Calculated properties

BaSr5S6 (space group C2/m) by r²SCAN+rVV10 → ω_max 289 cm-1, highest zone-centre LO frequency 289 cm-1, mean vibrational frequency 157 cm-1, Debye temperature from the mean phonon frequency 302 K, widest phononic band gap 0 cm-1, ZPE 29.3 meV per atom
olivine nickel(III) phosphate by r²SCAN+U (remark: may be too low, without LO-TO splitting) → ω_max 1041 cm-1